First-principles data

* Ti5Ta4W2 (space group P-1): r2SCAN unit cell volume (Z = 1) 189.1 Å³, volume per atom 17.19 Å³
* Lu3CoNi2 (space group P4/mmm, tetragonal): PBEsol unit cell volume 101.5 Å³, number of formula units Z 1, volume per atom 16.92 Å³
* CuHgO2 (space group P3m1): RPBE unit cell volume (Z = 1) 61.15 Å³
* Ti2TaAl9 (space group I4/mmm, tetragonal): r2SCAN unit cell volume (24 atoms) 376.6 Å³
* BaZn2Si2O7 (space group Cmcm, orthorhombic): rigid-ion Morse (force field) (remark: doubtful: it relaxed to a cell whose proportions differ from the given one's by over 8%) unit cell volume (48 atoms) 648.2 Å³
* EuMg2Sb2 (space group P-3m1): PBE unit cell volume 148.4 Å³, number of formula units Z 1, volume per atom 29.67 Å³
* TaAl2 (space group P4/nmm, tetragonal): WC unit cell volume (6 atoms) 104.2 Å³, volume per atom 17.37 Å³
* half-Heusler TaRuSb: r²SCAN+rVV10 unit cell volume 231.1 Å³, number of formula units Z 4
* Hf2N2S (space group I4/mmm, tetragonal): SevenNet-l3i5 (machine-learned potential) unit cell volume 201.0 Å³, number of atoms in the cell 10
* RuAl3 (space group P4_2/mnm, tetragonal): PET-OMat-S (machine-learned potential) unit cell volume 281.3 Å³, number of atoms in the cell 16
* InSbTe3 (space group R3m): vdW-DF3-opt2 unit cell volume (hexagonal axes, Z = 3) 475.7 Å³
* defect chalcopyrite HgGa2S4 (space group I-4): MACE-MPA-0 (machine-learned potential) unit cell volume 334.6 Å³, number of formula units Z 2
* FeCuGe (space group Cmcm, orthorhombic): SevenNet-0 (machine-learned potential) unit cell volume 157.2 Å³, number of atoms in the cell 12
* WPt3Cu2 (space group P4/mmm, tetragonal): PBEsol unit cell volume (6 atoms) 83.01 Å³
* Cu (space group Fm-3m): PBEsol unit cell volume (4 atoms) 45.35 Å³
* InS (space group P6_3/mmc, hexagonal): r²SCAN+D3(BJ) unit cell volume (8 atoms) 211.7 Å³
* W2MoSi5C8 (space group R3m, rhombohedral): PBEsol unit cell volume (hexagonal axes) 539.2 Å³, number of formula units Z 3, volume per atom 11.23 Å³
* Hf2NbC2N (space group P3m1): PBE unit cell volume 71.74 Å³, number of atoms in the cell 6, volume per atom 11.96 Å³
* RbC (space group P-62m): AM05 unit cell volume 331.8 Å³, number of atoms in the cell 12
* Ga5N2AsSb2 (space group Cm, monoclinic): PBEsol unit cell volume (Z = 2) 383.6 Å³
* Ge5C3 (space group Cm, monoclinic): PET-OMat-S (machine-learned potential) unit cell volume 237.3 Å³, number of formula units Z 2
* CaLaPt4 (space group Immm, orthorhombic): PBEsol unit cell volume (Z = 2) 259.9 Å³
* Cs2PdSb2 (space group Cmcm): HSEsol unit cell volume 762.6 Å³, number of atoms in the cell 20
* Mn6Ir2N (space group C2/m): r2SCAN unit cell volume 466.9 Å³, number of atoms in the cell 36, volume per atom 12.97 Å³
* Sr3YCo2O8 (space group Amm2): r2SCAN unit cell volume 350.0 Å³, number of atoms in the cell 28
* Cu5ZnO6 (space group P-3m1): SevenNet-0 (machine-learned potential) unit cell volume (Z = 1) 116.0 Å³
* Rh4AgCu (space group Amm2, orthorhombic): r2SCAN unit cell volume 168.2 Å³, number of formula units Z 2
* ordered Ba1.875Ca0.125CuO3 (space group C2, monoclinic): HSE06 unit cell volume (96 atoms) 1606 Å³, volume per atom 16.73 Å³
* PbHgF6 (space group R-3, rhombohedral): r2SCAN unit cell volume (hexagonal axes, Z = 3) 383.3 Å³, volume per atom 15.97 Å³
* Hf3Cr2C4N (space group R3m, rhombohedral): r2SCAN (remark: doubtful) unit cell volume (hexagonal axes) 333.4 Å³, number of atoms in the cell 30
* FeBSe3 (space group C2/m, monoclinic): r²SCAN+rVV10 unit cell volume (20 atoms) 370.4 Å³
* ordered CsCaAs0.25P0.25Sb0.5 (space group C2, monoclinic): r2SCAN unit cell volume (24 atoms) 966.3 Å³